{"compound": "Ge–ZnSe0.8125S0.1875 heterointerface grown on GaAs(110)", "method": "HSE06 + spin-orbit coupling", "VBO (first layer − the second layer) [eV]": 1.617, "computed energy gap of the first layer [eV]": 0.711, "computed energy gap of the second layer [eV]": 2.358}